Computed values

We ran r2SCAN on interstitial Co in Nb4O5 (P42/nmc) and found that its volume change on inserting one Co atom is 7.3 Å^3 and its M_tot(host cell + one Co atom) − M_tot(host cell) is 2 μ_B.